Ni4 O3 in #221 by r2SCAN → net moment per formula unit 0.00 μB
Be1 Ge7 In16 Te32 in #82 by PBEsol → total spin moment 0.00 μB per formula unit
TlMn2InCl6 in C2/c by r2SCAN+U+rVV10 → magnetic moment per formula unit 0.00 μB
Ge3 Mo5 in #193 by PBE0 (remark: in its own antiferromagnetic order) → net moment 0.00 μB/formula unit
B2 HfOs by PBE → magnetic moment 0.00 μB per formula unit
La1 Ru1 Sn2 in #63 by r2SCAN → net magnetic moment 0.00 μB/formula unit
Na2 O8 V3 Zn1 in #166 by r2SCAN (remark: another spin order may be lower) → net magnetic moment 3.00 μB/formula unit
RuCo3 in R-3m by PBE (remark: another spin order may be lower) → total magnetic moment per formula unit 4.23 μB
Co1 Cu6 Ni3 in #5 by PBEsol (remark: another spin order may be lower) → total magnetic moment 2.59 μB per formula unit
MgSnF$_6$ (magnesium hexafluorostannate) in #163 by r2SCAN+rVV10 → total magnetic moment per formula unit 0.00 μB
Sc6CN2 in P-31m by PBEsol → net moment per formula unit 0.00 μB
Ni1 O8 Pu2 in #12 by r2SCAN → net magnetic moment 4.00 μB per formula unit
Ge2 Rb2 S5 in #15 by r2SCANh → total magnetic moment 0.00 μB/formula unit
RuCo2NiSi2 in P3m1 by GAM (remark: another spin order may be lower) → magnetic moment 1.35 μB per formula unit
Fe1 Ni1 in #221 by PBE → magnetic moment 3.51 μB per formula unit
O4 Pb1 Re1 in #63 by r2SCAN → net magnetic moment 0.00 μB/formula unit
Au2 Hf2 O5 in #31 by r2SCAN (remark: the magnetic order is undecided) → total spin moment per formula unit 0.1 μB
S7 Sr1 V4 in #14 by r2SCAN → total magnetic moment per formula unit 0.00 μB
Co1 Fe1 in #166 by PBEsol → magnetic moment per formula unit 3.91 μB
La2Pd15Ag2 in R-3m by r2SCAN → net moment 0.00 μB/formula unit
Bi2 O6 Te1 in #64 by r2SCAN+D4 → total magnetic moment 0.00 μB per formula unit
Fe1 Mo1 Ta6 in #139 by r2SCAN → magnetic moment 0.00 μB per formula unit
Al4 Mn3 Pd1 in #47 by r2SCAN → magnetic moment 0.00 μB/formula unit
Al4 Cr3 Sn6 in #40 by PBE → total spin moment per formula unit 0.00 μB